Task: estimate the rVV10 result for 2H graphite (carbon).
Answer: cell volume (4 atoms) 35.45 Å³ and volume per atom 8.862 Å³

Q: What does LAK give for Na2WO4 (space group Fd-3m)?
A: The cell volume is 745.0 Å³ and the number of formula units Z is 8.

Task: estimate the HSE06 result for Ti2Nb2C3N (space group Cmmm).
Answer: cell volume (16 atoms) 166.3 Å³

Q: What does HSE06 give for Bi₂Zr₂ZnMg (space group Imma)?
A: The cell volume (24 atoms) is 564.6 Å³.

Task: estimate the HSE06 result for AlGaRh₂Zr₂ (space group P6̄m2).
Answer: cell volume 98.32 Å³ and number of formula units Z 1

Task: estimate the r2SCAN result for Cr₄CaS₈ (space group R3̄m).
Answer: cell volume (hexagonal axes) 805.0 Å³ and number of atoms in the cell 39

Q: What does r2SCAN give for Tl₂GeO₃ (space group Aem2)?
A: The cell volume (Z = 4) is 454.3 Å³ and the volume per atom is 18.93 Å³.

Task: estimate the PBE+D3(BJ) result for InB5N5P (space group Cm).
Answer: cell volume 300.2 Å³ and number of atoms in the cell 24

Q: What does r2SCAN give for PaMnGe (space group C2/m)?
A: The cell volume is 215.6 Å³ and the number of atoms in the cell is 12.

Task: estimate the r2SCAN result for Cu₃As (tricopper arsenide) (space group Pm3̄m).
Answer: cell volume 92.96 Å³ and number of formula units Z 1

Task: estimate the LDA result for GeO₂ (germanium dioxide) (space group I4̄m2).
Answer: cell volume (24 atoms) 388.4 Å³

Task: estimate the r2SCAN result for Au₃BaCs (space group Pmmn).
Answer: cell volume (10 atoms) 304.2 Å³